Simulation summary

We ran DFT-r2SCAN on Ir1 Ni1 Rh1 (C2/m, no. 12) and found that its C$_{44}$ is 164 GPa, its C$_{55}$ is 103 GPa, its C$_{66}$ is 179 GPa, its C$_{15}$ is 11.7 GPa, its C$_{25}$ is 2.0 GPa and its C$_{35}$ is -62.6 GPa. We ran LDA+SOC on Pb1 Po1 (Fm-3m, no. 225) (remark: doubtful: it includes the strain energy of another functional's geometry) and found that its ΔH$_{f}$ is -0.12 eV per atom. We ran DFT-r2SCAN on Pd5 Sn7 (I4mm, no. 107) and found that its electronic density of states near the Fermi level (within about 0.4 eV) is 0.357 states/eV per atom. When Mn1 Na1 O2 (P2/c, no. 13) is calculated with DFT-PBEsol, the computed electronic band gap is 1.26 eV. When Cu4 Ga1 Sc5 (P4/mmm, no. 123) is calculated with DFT-r2SCAN, the rigidity modulus is 44.5 GPa, the Young's modulus (Y) is 115 GPa, the ν is 0.30, the ρ$_{calc}$ is 5.27 g/cm^3, the bulk modulus under hydrostatic loading is 94.0 GPa and the universal anisotropy index A^U is 0.53. We ran DFT-r2SCAN on Ge1 Rh4 Sc2 Si1 (Amm2, no. 38) and found that its C$_{abs}$/V of a small sphere in water (400–700 nm) is 14 μm²/μm³ and its C$_{abs}$/V of a small sphere in water (700–1350 nm) is 6.5 μm²/μm³. We ran r2SCAN+rVV10 on C16H18Cu3N2O18P4 (P-1) and found that its ΔH$_{f}$ is -0.80 eV per atom. We ran DFT-r2SCAN on H1 In1 K2 O11 Si4 (P2$_{1}$/m, no. 11) and found that its average K Bader charge is 0.89 e, its average In Bader charge is 2.08 e, its average H Bader charge is 0.58 e, its average Si Bader charge is 3.33 e and its average O Bader charge is -1.62 e. When a disordered solid solution of GeSe$_{0.896}$S$_{0.104}$ (Pnma, no. 62) is calculated with DFT-HSE06, the bandgap calculated with spin–orbit coupling (SOC) is 1.38 eV and the computed band gap bowing parameter is -0.04 eV. When LiCoAsO4 (Pnma) is calculated with r2SCAN+U, the effective mass of holes in the b direction is 2.0 m_0, the hole effective mass along the c axis is 3.8 m_0 and the hole effective mass along [100] is 14 m_0. We ran r2SCAN+SOC on Ge1 Pt1 Se3 (C2/m, no. 12) (remark: The undoped crystal's own electrons and holes change the coefficient by 10 μV/K or more up to 10¹⁸ per cm³ at 900 K, and the second set's often at heavier doping and lower temperature too. Those values hang on the gap, and on giving electrons and holes the same relaxation time. r2SCAN usually makes a gap too narrow. HSE06 gives these bands a gap of 1.34 eV) and found that its intrinsic conductivity per unit relaxation time (σ/τ) at T = 600 K is 0.0014 ×10¹⁸ per Ω m s and its intrinsic conductivity per unit relaxation time (σ/τ) at T = 900 K is 0.034 ×10¹⁸ per Ω m s. We ran r2SCAN+rVV10 on C20H34N4O4S2 (P-1) and found that its average C Bader charge is 0.31 e, its average H Bader charge is 0.11 e, its average O Bader charge is -1.27 e, its average N Bader charge is -1.33 e and its average S Bader charge is 0.21 e. When Ag1 Ce1 Cl6 Tl2 (P2$_{1}$/c, no. 14) is calculated with r2SCAN+U, the energy above the convex hull is 34 meV atom⁻¹ and the ρ$_{calc}$ is 4.86 g/cm^3. When Y2NiCoO6 (P21/c) is calculated with r2SCAN+U, the 4d-projected electron count per Y site in the occupied bands is 1.2, the occupied Y 4d band centre relative to the VBM is -3.37 eV, the 3d-projected electron count per Ni site in the occupied bands is 8.2, the occupied Ni 3d band centre relative to the VBM is -3.05 eV, the 3d-projected electron count per Co site in the occupied bands is 6.9 and the occupied Co 3d band centre relative to the VBM is -3.84 eV. When Sn2 Sr1 (Fd-3m, no. 227) is calculated with DFT-r2SCAN, the wavelength of the reflectance dip is 410 nm and the reflectivity at the dip is 46 %. When Hf1 Nb2 Ta2 (C2/m, no. 12) is calculated with DFT-PBEsol, the mean atomic volume is 18.3 A^3/atom.